DFT results

Zr2OS3 (space group C2/m); r2SCAN meta-GGA; C44 13.7 GPa; C55 37.5 GPa; C66 52.8 GPa; C15 9.1 GPa; C25 -3.9 GPa; C35 21.3 GPa
HfTiB4 (space group P6/mmm); r2SCAN meta-GGA; Hf 5d projected DOS at the Fermi level (states/eV per Hf atom) 0.17; Ti 3d projected DOS at the Fermi level (states/eV per Ti atom) 0.36; B 2p projected DOS at the Fermi level (states/eV per B atom) 0.033
PbLaO (space group P4/nmm); HSE06 hybrid DFT; calculated E_gap 0.00 eV
Mg3SSe2 (space group P3m1); WC; electron band mass 0.21 m_e
Cs2PO4 (space group P21/m); r2SCAN+rVV10; calculated min. direct gap 0.21 eV
In3Te4 (space group R-3m); r2SCAN+rVV10; compression modulus 34 GPa
SrBi (space group C2/m); r2SCAN+rVV10; reflectance (λ = 450 nm) 42 %; reflectance (λ = 550 nm) 40 %; reflectance (λ = 633 nm) 38 %; reflectance (λ = 650 nm) 38 %
RbK2UTe4 (space group P2/m); r2SCAN+rVV10; net magnetization 0.00 μB per atom